Simulation summary

r²SCAN run on baddeleyite-type hafnia, F_i-Al_Hf associate (remark: Al_Hf–F_i can rearrange into a lower defect) finished: metastable (-/2-) defect level above the top of the valence band = 1.12 eV